| crystal | space group | system | functional | remark | result | experimental value |
|---|---|---|---|---|---|---|
| amorphous Al68P26Si6 oxide | - | - | r2SCAN+rVV10 | a learned potential made the glass | density (d) 2.839 g/cc; modulus of elasticity in tension 101.101 GPa; average cation CN 4.318; average bond distance 1.722 Å; formation energy relative to the pure elements -2.968 eV/atom | - |
| a-Cu₃₈Pt₂₉Y₂₁Zr₁₂ | - | - | r2SCAN | a learned potential made the glass | density (d) 10.246 g/cc; formation energy relative to the pure elements -0.634 eV/atom | - |
| monoclinic Fe1 O6 Sr4 | C2/c | - | r2SCAN | - | theoretical density 5.20 g/cc; energy above the convex hull of competing phases 70 meV/atom; E_coh 5.25 eV/atom | - |
| ThNpO2Se2 | Imma | - | PBEsol | - | theoretical density 10.25 g/cc; avg. NN distance rNN 2.556 Å; a 5.535 Å; b 5.552 Å; unit-cell parameter c 13.90 Å; average distance between Np and its 4 nearest neighbours 2.299 Å | - |
| CaLu2ZrTe6 | Fdd2 | - | r2SCAN+rVV10 | - | theoretical density 6.36 g/cc; energy above the convex hull of competing phases 52 meV/atom; E_coh 4.67 eV/atom | - |
| C12H16Cs2N12O16Zn | C2/m | - | r2SCAN+rVV10 | elastically unstable | theoretical density 2.48 g/cc | - |
| monoclinic Be5 S1 Te4 | C2 | - | r2SCAN+rVV10 | - | theoretical density 4.74 g/cc; energy above the convex hull of competing phases 43 meV/atom; E_coh 3.83 eV/atom | - |
| rhombohedral Al7 Au3 Ho1 | R3̄c | - | PBEsol | - | theoretical density 8.11 g/cc; energy above the convex hull of competing phases -30 meV/atom; total density of states (TDOS) at EF 0.19 per eV per atom | - |
| orthorhombic Cd1 Pt5 | Cmmm | - | r2SCAN | - | theoretical density 18.99 g/cc; avg. NN distance rNN 2.784 Å; a 4.015 Å; b 12.04 Å; unit-cell parameter c 3.936 Å; average distance between Cd and its 12 nearest neighbours 2.829 Å | - |
| rhombohedral Ge1 In1 Te1 | R3̄m | - | PBEsol | - | theoretical density 5.66 g/cc; energy above the convex hull of competing phases 34 meV/atom; total density of states (TDOS) at EF 0.03 per eV per atom | - |
| rhombohedral barium zirconate | R3̄ | ISPIN = 1 | r2SCAN+rVV10 | - | theoretical density 5.67 g/cc; E_coh 6.87 eV/atom | BaZrO3 (cubic, Pm-3m): density 6.26 g/cm³ (theoretical (X-ray) density) |
| rhombohedral As1 B4 Ga3 N6 | R3m | - | r2SCAN | - | theoretical density 5.200 g/cc; avg. NN distance rNN 1.669 Å; a 2.980 Å; unit-cell parameter c 51.24 Å; average Ga-site bond length (first coordination sphere) 1.894 Å | - |
| SrZnP | Pnma | - | r2SCAN | - | theoretical density 4.17 g/cc | - |
| Cu3Ge2Sb5 | P3 | - | r2SCAN+rVV10 | - | theoretical density 6.65 g/cc; energy above the convex hull of competing phases 53 meV/atom; E_coh 3.40 eV/atom; total density of states (TDOS) at EF 0.18 per eV per atom | - |
| a-B₁₂Fe₇₈Zr₁₀ | - | - | r2SCAN | a learned potential made the glass | density (d) 7.355 g/cc; formation energy relative to the pure elements 0.038 eV/atom | - |
| tetragonal Mn2 P2 Y1 | I4/mmm | - | PBEsol | - | theoretical density 6.220 g/cc; avg. NN distance rNN 2.369 Å; a 3.828 Å; unit-cell parameter c 9.500 Å; average distance from the P site to its 5 nearest neighbors 2.276 Å | - |
| orthorhombic In1 Pd1 Te4 | Cmcm | - | r2SCAN+rVV10 | - | theoretical density 6.94 g/cc; energy above the convex hull of competing phases 143 meV/atom; E_coh 3.06 eV/atom; total density of states (TDOS) at EF 0.34 per eV per atom | - |
| hexagonal B1 Mn5 Si3 | P6̄2m | - | r2SCAN | - | theoretical density 5.98 g/cc; energy above the convex hull of competing phases 30 meV/atom; E_coh 4.38 eV/atom; total density of states (TDOS) at EF 0.30 per eV per atom | - |
| β-chromium arsenate | - | - | r2SCAN+U | - | theoretical density 4.70 g/cc; energy above the convex hull of competing phases 19 meV/atom | - |
| cubic Co1 Fe1 Ta1 Ti1 | F4̄3m | -2% equibiaxial strain in (001) | PBEsol | - | theoretical density 10.94 g/cc; avg. NN distance rNN 2.569 Å; shortest Ti–neighbor distance in the first coordination shell 2.569 Å; first-shell Ti bond distance (max.) 2.569 Å; strain perpendicular to the (001) plane 2.248 % | - |
| monoclinic Cs3 Mo2 O24 S6 V1 | C2/m | - | r2SCAN+U | - | theoretical density 3.52 g/cc; energy above the convex hull of competing phases 2 meV/atom | - |
| monoclinic Cu3 Ir1 | C2/m | - | r2SCAN | - | theoretical density 12.84 g/cc; avg. NN distance rNN 2.569 Å; a 8.658 Å; b 2.619 Å; unit-cell parameter c 4.460 Å; conventional-cell β 101.7 degrees | - |
| tetragonal Ba1 Li2 Si1 Te4 | I4̄2m | - | r2SCAN+rVV10 | - | theoretical density 4.59 g/cc; energy above the convex hull of competing phases -16 meV/atom; E_coh 3.58 eV/atom | - |
| orthorhombic Ge1 La1 O4 Rb1 | Pnma | - | r2SCAN+rVV10 | - | theoretical density 4.89 g/cc; energy above the convex hull of competing phases 17 meV/atom; E_coh 5.54 eV/atom | - |